Computed values

With GFN1-xTB (tight binding), we obtain for monoclinic SnSi$_{6}$Ge$_{7}$ (C2) (+0.5% (100) biaxial strain) an energy relative to the unstrained cell of 0.435 meV/atom and a mean in-plane stress, positive in tension of 0.587 GPa.